DFT results

## Al₂W₅V [P4̄m2]
r2SCAN results
magnitude of the Al quadrupole coupling constant: 1.83 MHz
highest zero-field quadrupole resonance frequency of the Al nuclei: 0.495 MHz

## SnMnCs₂Cl₆ [Fm3̄m]
r²SCAN+U+rVV10 results
magnitude of the Cl quadrupole coupling constant: 18.9 MHz
highest zero-field quadrupole resonance frequency of the Cl nuclei: 9.47 MHz

## ZnPt₄Sc₂Si₃ [P4̄m2]
r2SCAN results
magnitude of the Zn quadrupole coupling constant: 5.46 MHz
highest zero-field quadrupole resonance frequency of the Zn nuclei: 1.64 MHz

## RhRb₂Br₂Cl₄ [I4/mmm]
r²SCAN+rVV10 results
magnitude of the Cl quadrupole coupling constant: 39.9 MHz
highest zero-field quadrupole resonance frequency of the Cl nuclei: 20.0 MHz

## Ga₂Ru₃Mn [Cmmm]
r2SCAN results
magnitude of the Ga quadrupole coupling constant: 3.90 MHz
highest zero-field quadrupole resonance frequency of the Ga nuclei: 1.98 MHz

## Cs2Zn3S4 [Ibam]
r²SCAN+rVV10 results
magnitude of the S quadrupole coupling constant: 6.43 MHz
highest zero-field quadrupole resonance frequency of the S nuclei: 3.46 MHz

## ZnCo₃La₂Ge₄ [P4̄m2]
r2SCAN results
magnitude of the Zn quadrupole coupling constant: 4.03 MHz
highest zero-field quadrupole resonance frequency of the Zn nuclei: 1.21 MHz

## CaBaSi [P4/nmm]
r2SCAN results
magnitude of the Ca quadrupole coupling constant: 0.782 MHz
highest zero-field quadrupole resonance frequency of the Ca nuclei: 0.168 MHz
main component V_zz of the EFG tensor at Si: 0.39 ×10²¹ V/m²
silicon electric field gradient (EFG) asymmetry parameter: 0.00

## WLi₂SiN₄ [I4̄]
r2SCAN results
magnitude of the N quadrupole coupling constant: 0.663 MHz
highest zero-field quadrupole resonance frequency of the N nuclei: 0.566 MHz

## RuNiBaO₆ [C2]
r²SCAN+U results
magnitude of the Ni quadrupole coupling constant: 18.2 MHz
highest zero-field quadrupole resonance frequency of the Ni nuclei: 9.71 MHz
main component V_zz of the EFG tensor at Ru: -16.0 ×10²¹ V/m²
ruthenium electric field gradient (EFG) asymmetry parameter: 0.42
magnitude of the Ru quadrupole coupling constant: 178 MHz
highest zero-field quadrupole resonance frequency of the Ru nuclei: 51.7 MHz

## Tl₂KRbI₈ [I4̄]
r²SCAN+rVV10 results
magnitude of the K quadrupole coupling constant: 0.410 MHz
highest zero-field quadrupole resonance frequency of the K nuclei: 0.205 MHz

## CrB-type SrGe [Cmcm]
r2SCAN results
magnitude of the Ge quadrupole coupling constant: 60.2 MHz
highest zero-field quadrupole resonance frequency of the Ge nuclei: 9.65 MHz